| Formula | Space group | System | Functional | Result |
|---|---|---|---|---|
| BaSrCuSi3 | Fmmm | - | r2SCAN | elastic constant (C44) 34.2 GPa; elastic constant (C55) 61.6 GPa; elastic constant (C66) 42.4 GPa |
| TiNb3Ru | R3m | - | PBEsol | bulk modulus 197 GPa |
| w-boron nitride | P6_3mc | electron transport | HSE06 with spin–orbit coupling | Seebeck coefficient at 600 K (doping 1e+18 per cm³) -527 μV/K; Seebeck coefficient at 600 K (doping 1e+19 per cm³) -330 μV/K; Seebeck coefficient at 600 K (doping 1e+20 per cm³) -149 μV/K |
| FeRh3Ir | P21/m | - | r2SCAN | states at Fermi level with spin-orbit coupling 0.94 per eV per atom; cohesive energy with spin-orbit coupling 5.44 eV/atom |